## Cs2LiAlCl6 (Fm-3m)
r2SCAN results
unit-cell volume: 1024 Å³
number of formula units Z: 4

## NaGaGe₂O₆ (#15)
r²SCAN+rVV10 results
unit cell volume (Z = 4): 449.2 Å³

## AlGeP (P3m1)
PBEsol results
cell volume V (6 atoms): 127.8 Å³

## ZrNbGa (I4/mmm)
r2SCAN results
unit cell volume: 226.7 Å³
number of atoms in the cell: 12
volume per atom: 18.89 Å³

## BaCuGa2 (Cmcm)
HSE06 results
cell volume: 372.4 Å³
number of formula units Z: 4
volume per atom: 23.28 Å³

## ordered Y₂Mg₀.₅Zn₀.₅Ru (#166)
r2SCAN results
unit-cell volume (hexagonal axes, 24 atoms): 518.2 Å³

## Ir₂Pt (#63)
r²SCAN+rVV10 results
cell volume (Z = 4): 173.0 Å³

## LaYb (#221)
r2SCAN results
unit cell volume (2 atoms): 73.04 Å³

## LaMnRuP₂ (#119)
HSE06 results
conventional cell volume (10 atoms): 163.6 Å³
volume per atom: 16.36 Å³

## CsNaBeF4 (P63)
PBEsol results
unit cell volume (14 atoms): 250.4 Å³

## Fe (Fm-3m)
PBE results
unit cell volume (4 atoms): 41.30 Å³

## TaZrWMo (P4mm)
PET-OMat-S (machine-learned potential) results
conventional cell volume: 71.31 Å³
number of formula units Z: 1
volume per atom: 17.83 Å³

## Pb₄CdSe₅ (#139)
BLYP results
cell volume (Z = 2): 629.2 Å³
volume per atom: 31.46 Å³

## Ni₃Ga₂Sb₂ (#12)
MACE-MPA-0 (machine-learned potential) results
conventional cell volume: 241.4 Å³
number of formula units Z: 2

## Ra₂BaO₃ (#164)
r2SCAN results
unit-cell volume (Z = 1): 136.6 Å³

## Si6CSn4Ge (P1)
PBEsol results
volume of the conventional unit cell (12 atoms): 266.8 Å³

## NaGeB₆P (#38)
r2SCAN results
cell volume V: 225.0 Å³
number of formula units Z: 2

## CuScSe₂ (#122)
r²SCAN+SOC results
unit cell volume: 387.4 Å³
number of formula units Z: 4

## AuGaO2 (P4mm)
rev-vdW-DF2 results
unit cell volume (4 atoms): 58.18 Å³

## Zr₄AuC₂Sb (#187)
r2SCAN results
cell volume V (Z = 1): 139.9 Å³

## SrLa4Te5 (I4/mmm)
r²SCAN+rVV10 results
unit-cell volume (20 atoms): 683.8 Å³
volume per atom: 34.19 Å³

## ordered SnZr₀.₅Ti₀.₅O₃ (#38)
MACE-MPA-0 (machine-learned potential) results
conventional cell volume (20 atoms): 304.3 Å³
volume per atom: 15.22 Å³

## Ag4Sb (C2/m)
r²SCAN+SOC results
cell volume V (Z = 2): 189.7 Å³

## Nb₅Mn₄Ni (#123)
r2SCAN results
unit cell volume: 142.4 Å³
number of formula units Z: 1